{"formula": "ZrSi2 contact to Si(001), with Mg segregated at the interface", "xc": "r²SCAN with HSE06 band edges", "remark": "this method failed its lab check", "ΦBn [eV]": 0.43, "ΦBp [eV]": 0.69}
{"formula": "HfPdRuGa", "sg": "F-43m", "xc": "MACE-MPA-0 (machine-learned potential)", "average volume per atom [Å3/atom]": 15.8}
{"formula": "monoclinic diantimony pentoxide", "sg": "C2/c", "case": "at 300 K", "xc": "r2SCAN", "50% thermal conductivity accumulation frequency [cm⁻¹]": 75, "90% thermal conductivity accumulation frequency [cm⁻¹]": 170}
{"formula": "trigonal K3As2Br6Cl3", "sg": "P-3m1", "xc": "r²SCAN + spin-orbit coupling", "magnitude of the valence-band spin splitting [meV]": 0.00, "VB spin-splitting coefficient α [eV Å]": 0.00, "magnitude of the conduction-band spin splitting [meV]": 0.00, "conduction-band spin-splitting constant α [eV Å]": 0.00}
{"formula": "orthorhombic Ru2ScY2", "sg": "Immm", "xc": "r2SCAN", "mean interband ε″ (800–2500 nm)": 36}
{"formula": "Bi2OSe2", "sg": "Cmc21", "xc": "r²SCAN+rVV10", "density of states effective mass for electrons [m₀]": 0.57, "electron effective density of states (Nc) at 300 K [cm^-3]": 1.1e+19, "energy separation between the two lowest conduction bands [eV]": 0.41, "effective hole mass [m₀]": 0.67, "valence band DOS mass [m₀]": 1.0, "Nv at 300 K [cm^-3]": 2.6e+19}
{"formula": "tetragonal InPt2U", "sg": "I4/mmm", "xc": "MACE-MPA-0 (machine-learned potential)", "average volume per atom [Å3/atom]": 20.1}
{"formula": "orthorhombic YNa2KSi6O15", "sg": "Imma", "case": "N-on-O substitution, site 8h at 0 0.12 0.41", "xc": "r²SCAN with HSE06 band edges", "remark": "further charges may be stable", "free-to-bound emission linewidth at 300 K (electron capture in charge state 0) [eV]": 0.87}
{"formula": "rhombohedral Al3B2NP4", "sg": "R3m", "xc": "PET-MAD-S 1.6 (machine-learned potential)", "lowest q = 0 optical phonon frequency ν_opt (minus sign if imaginary) [cm⁻¹]": 92.18}
{"formula": "orthorhombic YLa2Te3", "sg": "Immm", "xc": "r²SCAN+rVV10", "average QTAIM atomic volume of La [Å3]": 24.6, "average QTAIM atomic volume of Y [Å3]": 17.7, "average QTAIM atomic volume of Te [Å3]": 41.9}
{"formula": "triclinic Al9Ni2Ti", "sg": "P-1", "xc": "LDA", "density of electronic states g(E) within roughly 0.4 eV on either side of the Fermi level [states/eV per atom]": 0.450}
{"formula": "cubic Bi5La3O12", "sg": "I-43m", "case": "at 600 K", "xc": "r2SCAN", "lattice thermal conductivity (kL) [W/(m K)]": 1.2, "monoisotopic lattice thermal conductivity [W/(m K)]": 1.2, "lattice thermal conductivity at a crystallite size of 100 nm [W/(m K)]": 1.0, "lattice thermal diffusivity (D_lat) [mm²/s]": 0.58, "volumetric specific heat at constant volume [MJ/(m³ K)]": 2.16, "heat-capacity-weighted anharmonic phonon linewidth as a percentage of frequency": 7.9}